Simulation summary

formula; symmetry; system; functional; remark; result
LaZrTa3O11; P6322; start: HSE06; GW (G0W0 from HSE06); -; calculated energy gap 6.05 eV
Bi2CaRh; Cmcm, No. 63; -; r2SCAN+rVV10; -; absorptive part ε_2 of the interband dielectric function averaged from 800 to 2500 nm 31
C5H6ClNO5; P-1; -; r2SCAN+rVV10 shifted to the HSE06 gap; -; "589 nm refractive index along an indicatrix axis inclined at 52° to a 1.54; n at 589 nm along the indicatrix axis 44° from the crystallographic c axis 1.82; n at 589 nm along the indicatrix axis 46° from the crystallographic c axis 1.91"
Mg6AgIn; P-6m2; -; r2SCAN; -; "real permittivity ε′ at 633 nm -31; imaginary part of the dielectric function at 633 nm 23"
CNO2Sc4; I4/mmm, No. 139; -; r2SCAN+rVV10; -; calculated energy gap 0.00 eV
Ca2Ru5Ga9; I4/mmm; -; r2SCAN; -; "average partial charge on calcium by Bader partitioning 1.32 e; average partial charge on ruthenium by Bader partitioning -0.73 e; average partial charge on gallium by Bader partitioning 0.11 e"
ScRhPdCu; Pmmm; -; r2SCAN; -; "elastic shear modulus 65.3 GPa; Young's modulus 173 GPa; Poisson ratio (ν) 0.32; mass per unit volume 9.02 g/cc; B 162 GPa; universal anisotropy index (5G_V/G_R + K_V/K_R − 6) 0.83"
GeO2Sc2; I4/mmm, No. 139; -; r2SCAN+rVV10; -; net magnetic moment μ 0.00 Bohr magnetons per atom
CaYIrGe2; C2/m; -; r2SCAN; -; absorptive part ε_2 of the interband dielectric function averaged from 800 to 2500 nm 19
LiMo4Nd2O16Tl; C2/c, No. 15; -; r2SCAN; -; "number of 6s electrons per thallium atom in filled states 1.9; occupied Tl 6s band center relative to the valence band maximum -1.82 eV; number of 6p electrons per thallium atom in filled states 0.4; occupied Tl 6p band center relative to the valence band maximum -3.26 eV; number of 5d electrons per neodymium atom in filled states 1.1; occupied Nd 5d band center relative to the valence band maximum -3.65 eV"
Cl2Ti; Fmm2, No. 42; -; HSE06+D3; -; calculated energy gap 1.30 eV
F19O5V6; P1, No. 1; -; r2SCAN+U+rVV10; -; "average partial charge on vanadium by Bader partitioning 2.48 e; average partial charge on oxygen by Bader partitioning -0.76 e; average partial charge on fluorine by Bader partitioning -0.58 e"
MnS4Zn3; P3m1, No. 156; start: HSE06; G0W0 from HSE06; -; "bandgap from single-shot GW on top of HSE06 3.94 eV; G0W0/HSE06 lowest spin-allowed direct bandgap 3.94 eV; spin splitting of the conduction band edge (HSE06+G0W0) 0.00 eV; valence band edge spin splitting (HSE06+G0W0) 0.00 eV"
S3SeSi2; Cm, No. 8; -; r2SCAN; -; "powder SHG coefficient 0.91 pm/V; largest second-harmonic generation d coefficient for all-parallel polarisations 1.61 pm/V; nonlinear optical Miller delta δ_M 0.030 pm/V"
CrGaRuTi; F-43m, No. 216; -; r2SCAN; -; "solar absorptance of an opaque sample 47 %; daylight transmittance of a 10 nm film 19 %; absorptive part ε_2 of the interband dielectric function averaged from 800 to 2500 nm 12"
B4Nb3V3; Amm2, No. 38; -; r2SCAN; -; "avg. Bader vol. (Nb) 12.9 Å³; avg. Bader vol. (V) 10.4 Å³; avg. Bader vol. (B) 10.7 Å³"
M'-type DyO4Ta; -; -; r2SCAN; -; formation energy per atom -3.59 eV per atom
Li2AgPdF6; P1; -; r2SCAN; -; "Li–F nearest-neighbor distance 1.86 Å; Pd–F nearest-neighbor distance 1.97 Å; Ag–F nearest-neighbor distance 2.31 Å"
Ag2PdS; Cmcm, No. 63; -; HSE06; -; "mass per unit volume 8.37 g/cc; energy above the lowest-energy combination of other phases 27 meV/atom"
Cl6LiNpSn; P-31c, No. 163; -; r2SCAN+rVV10; -; net magnetic moment μ 0.44 Bohr magnetons per atom
Au6Hg2Pt3Zn; Cmm2, No. 35; (100) in-plane biaxial strain of +2%; PET-OMat-S (machine-learned potential); -; frequency of the lowest Γ-point optical mode (negative values denote imaginary frequencies) 31.95 cm-1
Ir2NiSe5; Cmcm, No. 63; -; r2SCAN+rVV10; -; "bulk interlayer spacing 6.13 Å; shortest interatomic distance between layers 3.56 Å"
PbUNbO6; P-31c; -; r2SCAN+U; -; "Nb–O nearest-neighbor distance 2.00 Å; U–O nearest-neighbor distance 2.15 Å; Pb–O nearest-neighbor distance 2.58 Å"
Au8PdSn2; Immm, No. 71; -; r2SCAN; -; formation energy per atom -0.04 eV per atom
Ag2Si3Y3; Cmcm, No. 63; -; r2SCAN; -; "ρλ product along the least favorable axis 68.3 ×10⁻¹⁶ Ω m²; spin polarization of the current 23 %"
Br4Cs2Fr3H; C2/m, No. 12; -; PBEsol; doubtful: the cell and its end members may not have kept one structure; enthalpy of mixing ΔH_mix from the I4/m end members Fr5HBr4 and Cs5HBr4 0.751 meV/atom
C2H12Br4HgN6; C2/c, No. 15; -; r2SCAN + SOC; -; "valence-band spin-splitting energy 0.00 meV; α (VB spin splitting) 0.00 eV Å; spin-splitting energy ΔE (CB) 0.00 meV; spin-splitting coefficient α for conduction electrons 0.00 eV Å"
Am2Fe2O3Se2; I4/mmm, No. 139; -; r2SCAN; -; "μ_Fe -3.32 Bohr magnetons; μ_Am 5.46 Bohr magnetons; μ_Se -0.20 Bohr magnetons"
Ag5Sn; R32, No. 155; Mg on the Ag site (next to 10 Ag and 2 Sn), site fraction 1/20; PBEsol; -; mean density of states in a window of roughly ±0.4 eV centred on E_F 0.254 states/eV per atom
AcK2LaS4; P2/m, No. 10; -; MACE-MPA-0 (machine-learned potential); without LO-TO splitting; highest-frequency Γ mode without LO–TO splitting 242 cm-1
C14H8CuF4O5; P-1; -; r2SCAN+rVV10; -; "E_above_hull 263 meV/atom; E_coh 5.21 eV per atom; mass per unit volume 1.94 g/cc"
CaSe6Sn5; C2/m, No. 12; Sn-119 Mossbauer data; r2SCAN+rVV10; -; mean IS (vs. CaSnO3 or SnO2) 3.77 mm/s